Within r2SCAN+U+rVV10, CrInRbBr6 (P312, No. 149) is found to have a mh (∥ ab) of 10 m_0. Within DFT (r2SCAN), EuSiN2 (I-42d, No. 122) is found to have a mh (∥ ab) of 16 m_0 and a m*h,∥c of 16 m_0. GaInS3 (C2/m, No. 12) was studied in r2SCAN+rVV10, where its effective hole mass along a direction 19° from the a axis equals 0.82 m_0, its hole effective mass at 19° from the c* axis equals 4.2 m_0 and its hole effective mass along the b axis equals 4.8 m_0. Within r2SCAN+rVV10, AgLa3GeSe7 (P63, No. 173) is found to have a mh (∥ ab) of 1.0 m_0 and a m*h,∥c of 2.6 m_0.